Computed values

1. Rb2KFeF6 (space group #12): HSE total spin moment per formula unit 5.0 μB
2. NiO (space group Pm-3m): GGA-PBEsol (remark: not the ground state; doubtful: the cell isn't fully relaxed) total spin moment per formula unit 1.92 μB
3. C2ONSF (space group Pca21): r²SCAN+rVV10 total spin moment per formula unit 0.00 μB
4. beta-SnB4O7: HSE total spin moment per formula unit 0.00 μB
5. Rb2TlSbCl6 (space group #225): r²SCAN total spin moment per formula unit 0.00 μB
6. AlSi31C28N4 (space group #215): r²SCAN total spin moment per formula unit 0.00 μB
7. EuCo2Sb2 (space group #139): PBEsol+SOC (remark: another spin order may be lower) total spin moment per formula unit 8.27 μB
8. LuYO3 (space group #148): HSE06+D3 total spin moment per formula unit 0.00 μB
9. Co2MnO5(OH) (space group Pmn21): r²SCAN (remark: the magnetic order is undecided) total spin moment per formula unit 0.00 μB
10. SbS2 (space group #4): r²SCAN+rVV10 total spin moment per formula unit 0.00 μB
11. Y5SiTe5 (space group #12): r²SCAN+rVV10 total spin moment per formula unit 0.00 μB
12. BaIrSiO6 (space group P312): GGA-PBEsol (remark: another spin order may be lower) total spin moment per formula unit 1.29 μB